{"compound": "Cd₂ZnTeO₆", "space_group": "#142", "method": "r²SCAN+rVV10", "conventional cell volume (160 atoms) [Å³]": 2005}
{"compound": "Ta₂Zn", "space_group": "#69", "method": "r²SCAN", "unit cell volume (Z = 4) [Å³]": 202.1}